Computed values

1. Cu4ZrS4 [I-42m, tetragonal], (110)-plane biaxial strain: +1.6%, cell clamped out of plane: DFT-PBEsol min. optical phonon freq. at Γ (imag. as negative) 62.24 1/cm, mean high-frequency relative permittivity 9.027, isotropically averaged refractive index n(λ → ∞) 3.005
2. CsHg2MnCl8 [P-1, triclinic]: hybrid DFT (HSE06) highest Mn on-site moment magnitude within atom-centered spheres 3.72 μ_B
3. SmFeSi [P4/nmm]: DFT (r2SCAN) C11 152 GPa, C12 42.5 GPa, C13 66.9 GPa, C33 115 GPa, C44 39.7 GPa, C66 74.0 GPa
4. Li4AgNI2 [Immm, orthorhombic]: hybrid DFT (HSE06) crystal density 3.942 g/cm³, average nearest-neighbour interatomic distance 2.211 Å, a-axis length 4.188 Å, cell length b 6.571 Å, cell length c 12.35 Å, average nearest-neighbor distance at the 2-coordinate Ag site 2.094 Å
5. Mn3FeGe2 [Ibam, orthorhombic], NM calculation: r2SCAN+rVV10 ΔHf 0.38 eV atom⁻¹
6. Y2S3 [C2/m, monoclinic], constrained to the Sc2S3 lattice: DFT (r2SCAN) min. optical phonon freq. at Γ (imag. as negative) 103.3 1/cm
7. Ca2Ge7O16 [P-4b2, tetragonal]: DFT (r2SCAN) largest electro-optic tensor element rij 0.29 pm/V, largest EO figure of merit n³r 1.77 pm/V, maximum electro-optic figure of merit n³r/ε (ε along the field) 0.19 pm/V
8. I-42d CuBSe2(110) on P-421m AgYTe2(100): r2SCAN+rVV10 with HSE06 band edges VBM of CuBSe2 relative to AgYTe2 0.13 eV, CBM of CuBSe2 relative to AgYTe2 1.03 eV
9. SrBi2TiO6 [R3]: TPSS (remark: doubtful: it includes the strain energy of another functional's geometry) ΔHf -2.13 eV atom⁻¹
10. Pd5PtCu6 [C2/m, monoclinic]: DFT (r2SCAN) interband ε2 averaged over 800–2500 nm 31
11. Ti2Al3, (100) film, about 8 Å thick ({110} on the underlying cubic axes): DFT (r2SCAN) density of states within about 0.2 eV of the Fermi energy 0.700 states/eV per atom
12. C4S2F12 [P21/c, monoclinic]: r2SCAN+D4 crystal density 2.49 g/cm³, signed distance to the hull of all other phases (positive above) 302 meV atom⁻¹